Calculations on SrAcAsSe (space group R3m) with r2SCAN+rVV10 shifted to the HSE06 gap yield a n_o(589 nm) of 3.19 and an index of refraction along c at a wavelength of 589 nm of 3.21.
With r2SCAN+rVV10 shifted to the HSE06 gap, we obtain for Tl3Y2ScTe6 (space group C2/m) a n_b(589 nm) of 3.54, a refractive index along the a axis at 589 nm of 3.54 and a refractive index at 589 nm normal to the ab plane of 3.62.
Calculations on PuOBr (space group P4/nmm) with r2SCAN shifted to the HSE06 gap yield a n_o(589 nm) of 2.20 and an index of refraction along c at a wavelength of 589 nm of 2.02.
With r2SCAN+rVV10 shifted to the HSE06 gap, we obtain for Eu2GeI6 (space group P-31m) a n_o(589 nm) of 2.18 and an index of refraction along c at a wavelength of 589 nm of 2.09.
Calculations on CaSi6N8 (space group Imm2) with r2SCAN shifted to the HSE06 gap yield a refractive index along the a axis at 589 nm of 2.05, a n_b(589 nm) of 2.04 and an index of refraction along c at a wavelength of 589 nm of 2.09.
With r2SCAN shifted to the HSE06 gap, we obtain for CsAgTcF6 (space group P-31c) a n_o(589 nm) of 1.52 and an index of refraction along c at a wavelength of 589 nm of 1.49.
With r2SCAN shifted to the HSE06 gap, we obtain for Sr2AgO2Cl (space group R-3m) a n_o(589 nm) of 1.93 and an index of refraction along c at a wavelength of 589 nm of 1.90.
With r2SCAN shifted to the HSE06 gap, we obtain for Li8RhO6 (space group R-3) a n_o(589 nm) of 2.01 and an index of refraction along c at a wavelength of 589 nm of 1.52.
With r2SCAN shifted to the HSE06 gap, we obtain for Gd2VO4(AsO4) (space group I-4m2) a n_o(589 nm) of 1.92 and an index of refraction along c at a wavelength of 589 nm of 2.06.
Calculations on C8H9CoNO6 (space group P-1) with r2SCAN+rVV10 shifted to the HSE06 gap yield a n (λ = 589 nm, E at 35° to b) of 1.53, a n(589 nm) at 49° from the a axis of 1.84 and a refractive index at 36° from [001] at a wavelength of 589 nm of 1.87.
With r2SCAN shifted to the HSE06 gap, we obtain for NiRhSe6 (space group P-1) a refractive index at 41° from [001] at a wavelength of 589 nm of 3.45, a n(589 nm) at 29° from the a axis of 4.55 and a n (λ = 589 nm, E at 35° to b) of 4.73.
With r2SCAN+rVV10 shifted to the HSE06 gap, we obtain for CuGa3As2Te2 (space group P-4m2) a n_o(589 nm) of 3.50 and an index of refraction along c at a wavelength of 589 nm of 4.09.
With r2SCAN shifted to the HSE06 gap, we obtain for Zn2InCr3S8 (space group R-3m) a n_o(589 nm) of 2.97 and an index of refraction along c at a wavelength of 589 nm of 2.92.
With r2SCAN shifted to the HSE06 gap, we obtain for Th(SeO3)(SeO4) (space group P21/c) a refractive index at 25° from [001] at a wavelength of 589 nm of 1.85, a n_b(589 nm) of 1.87 and a n(589 nm) at 12° from the a axis of 1.89.
With r2SCAN shifted to the HSE06 gap, we obtain for arsenopyrite-type RhSb2 a n(589 nm) at 47° from the a axis of 4.72, a n_b(589 nm) of 5.26 and a refractive index at 21° from [001] at a wavelength of 589 nm of 5.40.
With r2SCAN+U shifted to the HSE06 gap, we obtain for Mo2(PO4)3 (space group P-1) a n (λ = 589 nm, E at 60° to b) of 1.97, a n(589 nm) at 52° from the a axis of 2.04 and a refractive index at 30° from [001] at a wavelength of 589 nm of 2.12.
Calculations on RbFeSi3O8 (space group P-1) with r2SCAN+U shifted to the HSE06 gap yield a n (λ = 589 nm, E at 10° to b) of 1.58, a n(589 nm) at 35° from the a axis of 1.59 and a refractive index at 51° from [001] at a wavelength of 589 nm of 1.60.
With r2SCAN+rVV10 shifted to the HSE06 gap, we obtain for Tl3PmDy2S6 (space group C2/m) a refractive index along the a axis at 589 nm of 2.75, a n_b(589 nm) of 2.75 and a refractive index at 589 nm normal to the ab plane of 2.83.
Calculations on KAgCo2Cl6 (space group C2/c) with r2SCAN+U+rVV10 shifted to the HSE06 gap yield a refractive index at 6° from [001] at a wavelength of 589 nm of 1.77, a n_b(589 nm) of 1.79 and a refractive index at 589 nm for light polarized almost perpendicular to the bc plane of 1.83.
With r2SCAN shifted to the HSE06 gap + spin-orbit coupling, we obtain for BiSF (space group P63/mmc) a n_o(589 nm) of 3.52 and an index of refraction along c at a wavelength of 589 nm of 4.65.
With r2SCAN shifted to the HSE06 gap, we obtain for SrAcTcN4 (space group P21/m) a refractive index at 589 nm nearly normal to the ab plane of 2.51, a n_b(589 nm) of 2.53 and a n(589 nm) at 3° from the a axis of 2.67.
With r2SCAN shifted to the HSE06 gap, we obtain for Na3ZnH5 (space group I4/mcm) a n_o(589 nm) of 1.81 and an index of refraction along c at a wavelength of 589 nm of 1.83.
Calculations on Rb(NH3)2F (space group C2/c) with r2SCAN shifted to the HSE06 gap yield a n(589 nm) at 21° from the a axis of 1.49, a refractive index at 11° from [001] at a wavelength of 589 nm of 1.50 and a n_b(589 nm) of 1.51.
With r2SCAN+rVV10 shifted to the HSE06 gap, we obtain for Cs2CePmS4 (space group P2/m) a refractive index at 589 nm normal to the ab plane of 2.02, a n_b(589 nm) of 2.10 and a refractive index along the a axis at 589 nm of 2.10.
Calculations on Mg3ZrTi2N6 (space group C2/m) with r2SCAN shifted to the HSE06 gap yield a refractive index at 589 nm normal to the ab plane of 2.91, a n_b(589 nm) of 3.37 and a refractive index along the a axis at 589 nm of 3.37.
Calculations on RbKAgF6 (space group Cm) with r2SCAN shifted to the HSE06 gap yield a refractive index at 7° from [001] at a wavelength of 589 nm of 1.77, a n_b(589 nm) of 1.86 and a refractive index at 589 nm for light polarized almost perpendicular to the bc plane of 2.04.
With r2SCAN+rVV10 shifted to the HSE06 gap, we obtain for Fr2SeBr4Cl2 (space group I4/mmm) a n_o(589 nm) of 2.51 and an index of refraction along c at a wavelength of 589 nm of 2.19.
With r2SCAN+rVV10 shifted to the HSE06 gap, we obtain for SrCaIn2Br6 (space group R3) a n_o(589 nm) of 2.01 and an index of refraction along c at a wavelength of 589 nm of 1.98.
Calculations on ZrBr2Cl2 (space group P2/c) with r2SCAN+rVV10 shifted to the HSE06 gap yield a n_b(589 nm) of 2.01, a refractive index along the a axis at 589 nm of 2.07 and a refractive index at 589 nm normal to the ab plane of 2.08.
With r2SCAN shifted to the HSE06 gap, we obtain for Ba2AgWO6 (space group C2/m) a n_b(589 nm) of 3.95, an index of refraction along c at a wavelength of 589 nm of 4.04 and a n(589 nm) for E ⊥ bc of 2.06.
With r2SCAN shifted to the HSE06 gap, we obtain for Na2Ag(CO3)2 (space group P21/c) a n(589 nm) at 30° from the a axis of 1.81, a refractive index at 54° from [001] at a wavelength of 589 nm of 1.90 and a n_b(589 nm) of 2.28.
Calculations on Ag7AlF12 (space group P-1) with r2SCAN shifted to the HSE06 gap yield a n(589 nm) at 38° from the a axis of 1.22, a n (λ = 589 nm, E at 26° to b) of 1.13 and a refractive index at 17° from [001] at a wavelength of 589 nm of 1.66.